CaFe8In4V2O24 [C2]
functional: r2SCAN+U
bulk modulus B_0: 101 GPa

Fe6ZnInN2 [R-3m]
functional: DFT (r2SCAN)
bulk modulus B_0: 159 GPa

Al1 C2 Ti2 V1 [P6₃mc, hexagonal]
functional: DFT-PBEsol
bulk modulus B_0: 180 GPa

Ag2 Be1 Se4 Si1 [I-4, tetragonal]
functional: DFT (r2SCAN)
bulk modulus B_0: 62 GPa

Ca2Ag2In3 [C2/m]
functional: DFT (r2SCAN)
bulk modulus B_0: 53 GPa

As4 Cu1 Ni3 Sr2 [P-4m2, tetragonal]
functional: DFT (r2SCAN)
bulk modulus B_0: 96 GPa

Ba4 O12 Sb3 Sr1 [Im-3m, cubic]
functional: DFT (r2SCAN)
bulk modulus B_0: 127 GPa

Rh2 Ti1 Zn1 [P4/mmm, tetragonal]
functional: DFT (r2SCAN)
bulk modulus B_0: 205 GPa

Mo2Ru3Ni [P-6m2]
functional: SevenNet-l3i5 (machine-learned potential)
bulk modulus B_0: 225 GPa

B2 Pd13 [P-1, triclinic]
functional: DFT (r2SCAN)
bulk modulus B_0: 173 GPa

Sc2Al [P63/mmc]
functional: DFT (r2SCAN)
bulk modulus B_0: 74 GPa

La3 Sn4 [Cmcm, orthorhombic]
functional: DFT (r2SCAN)
bulk modulus B_0: 57 GPa

Co2 Ge2 Nd1 [I4/mmm, tetragonal]
functional: DFT (r2SCAN)
bulk modulus B_0: 114 GPa

MgRhIrAl [F-43m]
functional: DFT (r2SCAN)
bulk modulus B_0: 190 GPa

Ti2PdCu [P4/mmm]
functional: DFT (r2SCAN)
bulk modulus B_0: 146 GPa

Co1 Ga5 Y3 [P-62m, hexagonal]
functional: DFT (r2SCAN)
bulk modulus B_0: 90 GPa

NiRhAl2 [P4/mmm]
functional: DFT (r2SCAN)
bulk modulus B_0: 194 GPa

Cu3AlNi2O6 [C2/m]
functional: DFT-PBEsol
remark: doubtful: it relaxed to a cell whose proportions differ from the given one's by over 8%
bulk modulus B_0: 180 GPa

Sb1 Se1 Sn1 [C2/m, monoclinic]
functional: r2SCAN+rVV10
bulk modulus B_0: 23 GPa

La2Cu2Ge [C2/m]
functional: DFT (r2SCAN)
bulk modulus B_0: 58 GPa

Eu1 Ni2 Si2 [I4/mmm, tetragonal]
functional: DFT (r2SCAN)
bulk modulus B_0: 113 GPa

Ag1 Pt2 Sr6 [P-31m, trigonal]
functional: DFT (r2SCAN)
bulk modulus B_0: 24 GPa

GeS₂-II
functional: DFT (r2SCAN)
bulk modulus B_0: 24 GPa
measured: GeS2 (amorphous): bulk modulus = 13.5 GPa

Mn1 P3 Rh4 Y2 [P-4m2, tetragonal]
functional: DFT (r2SCAN)
bulk modulus B_0: 168 GPa